First-principles data

At the MACE-MPA-0 (machine-learned potential) level, CuPt2 (I4/mmm) shows a unit-cell volume (Z = 2) of 86.79 Å³ and a volume per atom of 14.46 Å³. According to PBEsol, AgAuCaIn (F-43m) has a unit-cell volume of 329.9 Å³ and a number of atoms in the cell of 16. According to PET-OMAD-S (machine-learned potential), Cl2Zn (Pnnm) has a unit-cell volume of 122.1 Å³, a number of atoms in the cell of 6 and a volume per atom of 20.35 Å³. At the PBEsol level, Cu3InSe2Sn (R-3m) shows a unit-cell volume (hexagonal axes) of 388.1 Å³, a number of atoms in the cell of 21 and a volume per atom of 18.48 Å³. According to vdW-DF-cx, AgCu5 (P-6m2) has a unit-cell volume (Z = 1) of 75.26 Å³. According to r²SCAN+rVV10, PbRb2SSe (P2_1/m) has a unit-cell volume (Z = 2) of 385.2 Å³. At the optB88-vdW level, body-centered cubic K shows a unit-cell volume of 123.8 Å³ and a number of atoms in the cell of 2. At the PBEsol level, CdMgSSe (Pmm2) shows a unit-cell volume (4 atoms) of 101.1 Å³. At the MACE-MPA-0 (machine-learned potential) level, CoHf2Ni3Si4 (C222) shows a unit-cell volume (20 atoms) of 272.1 Å³ and a volume per atom of 13.61 Å³. At the HSE06 level, Ge2Mg2NSb3 (C2) shows a unit-cell volume (16 atoms) of 392.3 Å³. According to r2SCAN, AlAsTeZn (R3m) has a unit-cell volume (hexagonal axes) of 306.1 Å³ and a number of formula units Z of 3. At the MS-B86bl level, PdY (Cmcm) shows a unit-cell volume of 180.0 Å³, a number of formula units Z of 4 and a volume per atom of 22.50 Å³. According to r2SCAN, OSeTh (P4/nmm) has a unit-cell volume of 115.3 Å³ and a number of formula units Z of 2. At the PET-OMat-S (machine-learned potential) level, Ag4S3 (R-3m) shows a unit-cell volume (hexagonal axes) of 402.0 Å³ and a number of atoms in the cell of 21. At the PBEsol level, As2BaBe2 (I4/mmm) shows a unit-cell volume of 191.5 Å³ and a number of atoms in the cell of 10. According to r2SCAN, Al4CaO7 (Pmn2_1) has a unit-cell volume (Z = 2) of 318.7 Å³. At the r²SCAN+rVV10 level, BeHAsO4·H2O (P1) shows a unit-cell volume of 102.1 Å³ and a number of formula units Z of 1. According to PET-OMAD-S (machine-learned potential), Ag2GeHgSe3Te (Cm) has a unit-cell volume of 432.9 Å³ and a number of formula units Z of 2. According to r²SCAN+rVV10, hexagonal Ag2O (P-3m1) has a unit-cell volume of 41.77 Å³ and a number of atoms in the cell of 3. At the AM05 level, Bi2KLiO6 (R32) shows a unit-cell volume (hexagonal axes) of 411.5 Å³, a number of formula units Z of 3 and a volume per atom of 13.72 Å³. At the LDA level, Te2W (Cmce) shows a unit-cell volume of 287.8 Å³ and a number of atoms in the cell of 12. According to r2SCAN, NbO4Rh (P-42_1m) has a unit-cell volume (12 atoms) of 134.0 Å³. At the PET-OMat-S (machine-learned potential) level, Cd2PbSTe2 (P3m1) shows a unit-cell volume (Z = 1) of 214.9 Å³. According to r2SCAN, Al2NP (Pmc2_1) has a unit-cell volume (Z = 2) of 117.6 Å³.